DFT results

| Crystal | Space group | System | Functional | Harmonic heat capacity at 298 K by a learned potential [J/(mol K)] |
|---|---|---|---|---|
| TiSb2 | I4/mcm, No. 140 | - | a learned potential, harmonic, at constant volume, without any electrons' part, on a structure that the potential relaxed and DFT didn't | 70.8 |
| LaPd2Al2 | P4/nmm, No. 129 | - | a learned potential, harmonic, at constant volume, without any electrons' part, on a structure that the potential relaxed and DFT didn't | 117.0 |
| Hf3ZrC4 | Pm-3m | element: Hf | a learned potential, harmonic, at constant volume, without any electrons' part, on a structure that the potential relaxed and DFT didn't | 148.8 |
| ZnPtS2 | P4_2/mmc, No. 131 | - | PET-MAD, harmonic, at constant volume, on a structure that the potential relaxed and DFT didn't | 88.8 |
| Sn3Se5 | C2/m, No. 12 | - | PET-MAD, harmonic, at constant volume, on a structure that the potential relaxed and DFT didn't | 192.0 |
| Na8LiAl3F18 | P3, No. 143 | - | a learned potential, harmonic, at constant volume, without any electrons' part, on a structure that the potential relaxed and DFT didn't | 615 |
| MgGeV2O8 | C2/m | - | a learned potential, harmonic, at constant volume, without any electrons' part, on a structure that the potential relaxed and DFT didn't | 210 |
| Mg3Zn12GeSe16 | I-43m, No. 217 | element: Ge | a learned potential, harmonic, at constant volume, on a structure that the potential relaxed and DFT didn't | 752 |